Calculated properties

r2SCANh gives monoclinic Bi2Te4O11 (remark: without LO-TO splitting) a top optical phonon of 793 cm-1.

DFT (r2SCAN) gives Pd2Y5As [I4/mcm] a field gradient Vzz (As) of 4.19 ×10²¹ V/m², a field gradient's asymmetry (As) of 0.00, a quadrupole coupling size (As) of 31.5 MHz and a highest NQR line (As) of 15.7 MHz.

DFT (r2SCAN) gives Cu3BaCs2F12 [C2/m] an electrons per atom (filled shells, F 2p) of 5.7 and a band centre from the Fermi level (filled shells, F 2p) of -3.50 eV.

DFT (r2SCAN) gives Mg2NbO2F3 [Imm2] a lattice thermal conductivity in its best direction at 300 K by the Boltzmann equation in r2SCAN of 23.31 W/(m K).